Q: What does HSE06+D3(BJ) give for orthorhombic SnReMo2S8 (Pmm2, #25) (Pmm2 order with 0% unlike pairs) (remark: doubtful: it includes the strain energy of another functional's geometry)?
A: The configurational energy relative to the ordered Pmm2 structure containing 57% unlike pairs is -92.25 meV per atom.